Calculated properties

- orthorhombic La2NiSb in Pnma: PET-OMat-S (machine-learned potential) volume of the conventional unit cell (Z = 4) 446.2 Å³
- monoclinic TaGa in P2_1/m: SevenNet-0 (machine-learned potential) (remark: doubtful: it relaxed to a cell whose proportions differ from the given one's by over 8%) cell volume V 65.27 Å³, number of atoms in the cell 4, volume per atom 16.32 Å³
- WCo3Al2 in P4/mmm: MS-PBEl conventional cell volume (Z = 1) 70.60 Å³
- monoclinic K3GaH2F4 in C2/m: HSE06 unit cell volume (20 atoms) 326.3 Å³
- monoclinic IrPt2PdSi4 in Pm: r2SCAN cell volume V (8 atoms) 118.3 Å³, volume per atom 14.78 Å³
- L12 TaRh3 in Pm-3m: PBE unit-cell volume 59.24 Å³, number of atoms in the cell 4
- D022 TaPd3 in I4/mmm: r2SCAN volume of the conventional unit cell 121.4 Å³, number of atoms in the cell 8
- HfWV2C4 in C2/m: BEEF-vdW conventional cell volume 163.9 Å³, number of formula units Z 2
- monoclinic ordered Al2In0.5Ga0.5NAs2 in Cm: PET-OMAD-S (machine-learned potential) unit cell volume 456.4 Å³, number of atoms in the cell 24, volume per atom 19.02 Å³
- monoclinic BiNbO4 in P2/c: SevenNet-0 (machine-learned potential) conventional cell volume 167.4 Å³, number of atoms in the cell 12
- cubic DyTl in Pm-3m: r2SCAN cell volume V 53.50 Å³, number of formula units Z 1
- Cs2CdSnTeSe3 in Cmc21: PBEsol cell volume 1081 Å³, number of atoms in the cell 32
- Ta in Fm-3m: r2SCAN unit cell volume (4 atoms) 74.75 Å³, volume per atom 18.69 Å³
- ZnAu2AlF7 in Imma: r2SCAN unit-cell volume 567.6 Å³, number of atoms in the cell 44
- SrMg3PbN4 in Cm: MS-PBEl unit-cell volume 269.8 Å³, number of formula units Z 2, volume per atom 14.99 Å³
- orthorhombic Zr4CN in Cmmm: TPSS unit cell volume (Z = 2) 199.1 Å³